Calculated properties

Compound	Space group	Functional	Result
Ca2RhZn	P21/m	r2SCAN	interband ε2 (0.5 eV) 32; interband ε2 (0.75 eV) 34; interband ε2 (1 eV) 33; interband ε2 (1.25 eV) 22; interband ε2 (1.5 eV) 19; interband ε2 (2 eV) 13
Ni₅SiS₂	I4/mmm, No. 139	r2SCAN+rVV10	interband ε2 (3 eV) 7.4; interband ε2 (5 eV) 6.1
type-II clathrate CsNa₂Ge₁₇	-	r2SCAN	interband ε2 (0.5 eV) 54; interband ε2 (0.75 eV) 20; interband ε2 (1 eV) 8.2; interband ε2 (1.25 eV) 3.9; interband ε2 (1.5 eV) 2.4; interband ε2 (2 eV) 3.2
TiPd₆Pt	P4/mmm, No. 123	r2SCAN	interband ε2 (0.5 eV) 99; interband ε2 (0.75 eV) 59; interband ε2 (1 eV) 42; interband ε2 (1.25 eV) 40; interband ε2 (1.5 eV) 56; interband ε2 (2 eV) 32
La₂ScIn₃	P4/mmm, No. 123	r2SCAN	interband ε2 (3 eV) 11; interband ε2 (5 eV) 9.1
BaIn₄F₁₂	Im-3m, No. 229	r2SCAN	interband ε2 (3 eV) 0.01; interband ε2 (5 eV) 0.17
Sc₅Al₂As	I4/mcm, No. 140	r2SCAN	interband ε2 (3 eV) 9.8; interband ε2 (5 eV) 7.2
Pt₇Sn	Fm-3m, No. 225	r2SCAN	interband ε2 (0.5 eV) 150; interband ε2 (0.75 eV) 100; interband ε2 (1 eV) 88; interband ε2 (1.25 eV) 37; interband ε2 (1.5 eV) 27; interband ε2 (2 eV) 24